{"formula": "SnTaZrS6", "sg": "Cm", "case": "+0.5% (001) biaxial strain", "xc": "r2SCAN+D3(BJ)", "longest Sn bond length in the first coordination shell [Å]": 2.632, "relative change in the (001) interplanar spacing [%]": -0.366}